Computed values

compound, symmetry, system, method, 193 nm extinction ratio as a wire-grid polarizer [dB], transmission of the wire grid at 193 nm [%]
InTe, Fm-3m, "gap: HSE06, wavelength: 193, period: 100, width: 30, height: 150", "Meep, on PBEsol", 15.1, 29
GdLa₃O, Pm3̄m, -, "Meep, on r2SCAN+rVV10", 6.8, 20